{"formula": "Ta3Ga", "sg": "Pm-3n", "xc": "BLYP", "unit cell volume [Å³]": 144.7, "number of atoms in the cell": 8, "volume per atom [Å³]": 18.08}
{"formula": "cubic CaVO3", "xc": "vdW-DF", "volume of the conventional unit cell [Å³]": 56.65, "number of atoms in the cell": 5}
{"formula": "Zn4TeSe3", "sg": "P-43m", "xc": "PBE", "cell volume V [Å³]": 200.3, "number of formula units Z": 1}
{"formula": "TaNb5", "sg": "Cmmm", "xc": "mBEEF", "unit cell volume [Å³]": 210.0, "number of formula units Z": 2}
{"formula": "Li2ThBr6", "sg": "P-31m", "xc": "MACE-MPA-0+D3(BJ) (machine-learned potential)", "cell volume V [Å³]": 263.1, "number of formula units Z": 1}
{"formula": "FrCdP", "sg": "P4/nmm", "xc": "HSE06", "remark": "doubtful: the cell may not be fully relaxed", "conventional cell volume (Z = 2) [Å³]": 191.7}
{"formula": "Ca4Au4As3P", "sg": "Cm", "xc": "PBEsol", "volume of the unit cell [Å³]": 512.5, "number of atoms in the cell": 24, "volume per atom [Å³]": 21.35}
{"formula": "HfNbGe2Si2", "sg": "C2", "xc": "PBE", "unit cell volume [Å³]": 195.2, "number of atoms in the cell": 12}
{"formula": "W2NbIr", "sg": "Ama2", "xc": "r2SCAN+D3(BJ)-ATM", "unit cell volume (Z = 4) [Å³]": 254.5}
{"formula": "Co8Fe4Si3Ge", "sg": "Pm-3m", "xc": "PBEsol", "unit-cell volume [Å³]": 172.8, "number of atoms in the cell": 16, "volume per atom [Å³]": 10.80}
{"formula": "TcIr2", "sg": "I4/mmm", "xc": "r2SCAN", "volume of the unit cell (6 atoms) [Å³]": 84.90, "volume per atom [Å³]": 14.15}
{"formula": "D022 hafnium trialuminide", "sg": "I4/mmm", "xc": "PBEsol", "volume of the conventional unit cell [Å³]": 135.3, "number of formula units Z": 2, "volume per atom [Å³]": 16.91}
{"formula": "Eu2Fe2CoGe5", "sg": "Ibam", "xc": "PBE+U", "cell volume [Å³]": 704.8, "number of formula units Z": 4, "volume per atom [Å³]": 17.62}
{"formula": "YScNb2Ge2", "sg": "P4mm", "xc": "r2SCAN", "volume of the conventional unit cell (Z = 1) [Å³]": 121.1, "volume per atom [Å³]": 20.19}
{"formula": "Ca8Zn7BeO16", "sg": "Cm", "xc": "r2SCANh", "volume of the conventional unit cell [Å³]": 743.7, "number of formula units Z": 2, "volume per atom [Å³]": 11.62}
{"formula": "Fe3Ge", "sg": "Pm-3n", "xc": "SevenNet-l3i5 (machine-learned potential)", "volume of the unit cell [Å³]": 99.73, "number of atoms in the cell": 8}